r2SCAN+rVV10 predicts that CsEuS2 (P63/mmc, No. 194) has a states at the Fermi level per eV per atom of its element (Eu 5d) of 0.032, a states at the Fermi level per eV per atom of its element (Eu 4f) of 1.75 and a states at the Fermi level per eV per atom of its element (S 3p) of 0.41.

r2SCAN predicts that GaGeMo (Fdd2, No. 43) has a states at the Fermi level per eV per atom of its element (Mo 4d) of 1.47, a states at the Fermi level per eV per atom of its element (Ga 4s) of 0.015, a states at the Fermi level per eV per atom of its element (Ga 4p) of 0.11, a states at the Fermi level per eV per atom of its element (Ge 4s) of 0.017 and a states at the Fermi level per eV per atom of its element (Ge 4p) of 0.11.

r2SCAN predicts that GaHfIrRu (F-43m, No. 216) has a states at the Fermi level per eV per atom of its element (Hf 5d) of 0.017, a states at the Fermi level per eV per atom of its element (Ru 4d) of 0.096, a states at the Fermi level per eV per atom of its element (Ir 5d) of 0.065, a states at the Fermi level per eV per atom of its element (Ga 4s) of 0.00 and a states at the Fermi level per eV per atom of its element (Ga 4p) of 0.008.

r2SCAN predicts that CuGe2Ni9 (P4/mmm, No. 123) has a states at the Fermi level per eV per atom of its element (Ni 3d) of 0.86, a states at the Fermi level per eV per atom of its element (Cu 3d) of 0.37, a states at the Fermi level per eV per atom of its element (Ge 4s) of 0.094 and a states at the Fermi level per eV per atom of its element (Ge 4p) of 0.17.

r2SCAN gives Pd7Sb2Zr (I4/mmm, No. 139) a states at the Fermi level per eV per atom of its element (Zr 4d) of 0.19, a states at the Fermi level per eV per atom of its element (Pd 4d) of 0.20, a states at the Fermi level per eV per atom of its element (Sb 5s) of 0.030 and a states at the Fermi level per eV per atom of its element (Sb 5p) of 0.54.

r2SCAN predicts that FeRh5Ti4 (P4/mmm, No. 123) has a states at the Fermi level per eV per atom of its element (Ti 3d) of 1.03, a states at the Fermi level per eV per atom of its element (Fe 3d) of 0.65 and a states at the Fermi level per eV per atom of its element (Rh 4d) of 0.57.

r2SCAN+rVV10 predicts that Ag2Ba8Rh (C2/m, No. 12) has a states at the Fermi level per eV per atom of its element (Ba 5d) of 0.72, a states at the Fermi level per eV per atom of its element (Rh 4d) of 0.11 and a states at the Fermi level per eV per atom of its element (Ag 4d) of 0.019.

r2SCAN gives CaLa4Ir2 (Ima2) a states at the Fermi level per eV per atom of its element (Ca 3d) of 0.47, a states at the Fermi level per eV per atom of its element (La 5d) of 0.99, a states at the Fermi level per eV per atom of its element (La 4f) of 0.092 and a states at the Fermi level per eV per atom of its element (Ir 5d) of 0.19.

r2SCAN predicts that Ga7Pd12Y2 (P-3, No. 147) has a states at the Fermi level per eV per atom of its element (Y 4d) of 0.94, a states at the Fermi level per eV per atom of its element (Pd 4d) of 0.26, a states at the Fermi level per eV per atom of its element (Ga 4s) of 0.070 and a states at the Fermi level per eV per atom of its element (Ga 4p) of 0.42.

r2SCAN predicts that Ag4Au5Zn (P4/mmm) has a states at the Fermi level per eV per atom of its element (Ag 4d) of 0.041, a states at the Fermi level per eV per atom of its element (Au 5d) of 0.083 and a states at the Fermi level per eV per atom of its element (Zn 3d) of 0.006.

r2SCAN predicts that pyrochlore Gd2Ir2O7 has a states at the Fermi level per eV per atom of its element (Gd 5d) of 0.030, a states at the Fermi level per eV per atom of its element (Gd 4f) of 0.007, a states at the Fermi level per eV per atom of its element (Ir 5d) of 0.93 and a states at the Fermi level per eV per atom of its element (O 2p) of 0.12.

r2SCAN+rVV10 gives AgPrSb2 (P4/nmm, No. 129) a states at the Fermi level per eV per atom of its element (Pr 5d) of 0.17, a states at the Fermi level per eV per atom of its element (Ag 4d) of 0.041, a states at the Fermi level per eV per atom of its element (Sb 5s) of 0.022 and a states at the Fermi level per eV per atom of its element (Sb 5p) of 0.26.

r2SCAN gives AgLa2Sn8 (P4/mmm, No. 123) a states at the Fermi level per eV per atom of its element (La 5d) of 0.46, a states at the Fermi level per eV per atom of its element (La 4f) of 0.16, a states at the Fermi level per eV per atom of its element (Ag 4d) of 0.086, a states at the Fermi level per eV per atom of its element (Sn 5s) of 0.076 and a states at the Fermi level per eV per atom of its element (Sn 5p) of 0.39.

r2SCAN predicts that Au2SrZn3 (C2/m, No. 12) has a states at the Fermi level per eV per atom of its element (Sr 4d) of 0.46, a states at the Fermi level per eV per atom of its element (Au 5d) of 0.050 and a states at the Fermi level per eV per atom of its element (Zn 3d) of 0.005.

r2SCAN predicts that NiRh4Ti5 (P4/mmm, No. 123) has a states at the Fermi level per eV per atom of its element (Ti 3d) of 1.28, a states at the Fermi level per eV per atom of its element (Ni 3d) of 0.72 and a states at the Fermi level per eV per atom of its element (Rh 4d) of 0.70.

r2SCAN predicts that Al9Nb2Y3 (Immm, No. 71) has a states at the Fermi level per eV per atom of its element (Y 4d) of 0.67, a states at the Fermi level per eV per atom of its element (Nb 4d) of 1.16 and a states at the Fermi level per eV per atom of its element (Al 3p) of 0.19.

r2SCAN predicts that CoGaSrZn2 (P4/mmm, No. 123) has a states at the Fermi level per eV per atom of its element (Sr 4d) of 0.37, a states at the Fermi level per eV per atom of its element (Co 3d) of 0.76, a states at the Fermi level per eV per atom of its element (Zn 3d) of 0.004, a states at the Fermi level per eV per atom of its element (Ga 4s) of 0.008 and a states at the Fermi level per eV per atom of its element (Ga 4p) of 0.22.

r2SCAN gives RhCu6Zn (P-6m2) a states at the Fermi level per eV per atom of its element (Rh 4d) of 0.96, a states at the Fermi level per eV per atom of its element (Cu 3d) of 0.14 and a states at the Fermi level per eV per atom of its element (Zn 3d) of 0.005.

r2SCAN gives AlAu4Sr2Zn3 (P-4m2, No. 115) a states at the Fermi level per eV per atom of its element (Sr 4d) of 0.54, a states at the Fermi level per eV per atom of its element (Au 5d) of 0.062, a states at the Fermi level per eV per atom of its element (Zn 3d) of 0.006 and a states at the Fermi level per eV per atom of its element (Al 3p) of 0.72.

r2SCAN gives AuFePt6 (P4/mmm, No. 123) a states at the Fermi level per eV per atom of its element (Fe 3d) of 0.33, a states at the Fermi level per eV per atom of its element (Pt 5d) of 0.84 and a states at the Fermi level per eV per atom of its element (Au 5d) of 0.27.

r2SCAN predicts that Sc3Hf4NbN8 (R-3m) has a states at the Fermi level per eV per atom of its element (Sc 3d) of 0.32, a states at the Fermi level per eV per atom of its element (Hf 5d) of 0.30, a states at the Fermi level per eV per atom of its element (Nb 4d) of 1.09 and a states at the Fermi level per eV per atom of its element (N 2p) of 0.084.

r2SCAN predicts that BaCa2PtSr (P4/mmm, No. 123) has a states at the Fermi level per eV per atom of its element (Ba 5d) of 0.72, a states at the Fermi level per eV per atom of its element (Sr 4d) of 0.85, a states at the Fermi level per eV per atom of its element (Ca 3d) of 0.33 and a states at the Fermi level per eV per atom of its element (Pt 5d) of 0.067.

r2SCAN predicts that Mo4Fe2N (Fd-3m) has a states at the Fermi level per eV per atom of its element (Mo 4d) of 0.77, a states at the Fermi level per eV per atom of its element (Fe 3d) of 0.76 and a states at the Fermi level per eV per atom of its element (N 2p) of 0.14.

r2SCAN gives Ca2RhN2 (C2/m) a states at the Fermi level per eV per atom of its element (Ca 3d) of 0.071, a states at the Fermi level per eV per atom of its element (Rh 4d) of 0.38 and a states at the Fermi level per eV per atom of its element (N 2p) of 0.15.